First-principles data

When hexagonal ErRh6Ge4 (P-6m2, no. 187) is calculated with r²SCAN, the unit cell volume is 168.2 Å³, the number of atoms in the cell is 11 and the volume per atom is 15.29 Å³.

We ran GGA-PBEsol on orthorhombic In5AlN3Sb3 (Amm2, no. 38) and found that its unit cell volume (Z = 2) is 488.2 Å³.

We ran MACE-MPA-0 (machine-learned potential) on Mn2AlB2 MAB phase and found that its unit cell volume (10 atoms) is 90.41 Å³.

We ran r²SCAN on monoclinic Sc4BN5 (P2_1/c, no. 14) and found that its unit cell volume (Z = 8) is 863.2 Å³.

When monoclinic SrCaZr2Nb4O16 (C2, no. 5) is calculated with GGA-PBE, the unit cell volume is 592.4 Å³ and the number of atoms in the cell is 48.

We ran HSE on tetragonal CsKLi4Se2S (P4/nmm, no. 129) and found that its unit cell volume (Z = 2) is 413.1 Å³.

When orthorhombic Mn2ZnN (Cmcm, no. 63) is calculated with r²SCAN, the unit cell volume is 188.5 Å³ and the number of formula units Z is 4.

We ran GGA-PBEsol on BaRuIrAs2 (I-4m2) and found that its unit cell volume is 208.7 Å³ and its number of formula units Z is 2.